Computed values

SrNi4O8 [R-3m]
functional: r2SCAN+U
surface oxygen vacancy formation energy: 0.99 eV